According to r²SCAN, trigonal CaPdTeO6 (P-31c, no. 163) (at 600 K) has a cubic forces at classical thermal displacements percent of harmonic of 18, a four phonon percent of heat carrying phonons scattering of 8 and a tunnelling percent of conductivity of 7.
At the r²SCAN level, 24R-SiC (R3m) (at 300 K) shows a cubic forces at classical thermal displacements percent of harmonic of 11, a four phonon percent of heat carrying phonons scattering of 1 and a tunnelling percent of conductivity of 0.00.